| crystal | space group | case | functional | workfunction [eV] |
|---|---|---|---|---|
| intermetallic AuCu$_3$ | Pmmm, orthorhombic | (110) surface plane, 6.4 Å thick film | DFT-r2SCAN | 4.96 |
| intermetallic Ag$_3$Cu$_2$Al$_2$ | R3m, rhombohedral | (11$\bar{2}$0) surface plane, 4.2 Å thick film | DFT (LDA) | 4.73 |
| intermetallic Mg$_2$RhZn | Cmcm, orthorhombic | (001) surface plane, Mg$_2$Rh termination above Zn | DFT-r2SCAN | 3.93 |
| Ca$_5$Ge$_3$ (calcium germanide) | I4/mcm, tetragonal | (001) surface plane, Ge termination above 2 Ca | DFT-r2SCAN | 4.43 |